First-principles data

compound; symmetry; method; largest principal hole effective mass [mₑ]; hole density-of-states effective mass [mₑ]; effective density of states for holes at T = 300 K [per cm³]
Hg3SeS2; Cc; HSE06 with spin–orbit coupling; 0.91; 1.2; 3.2e+19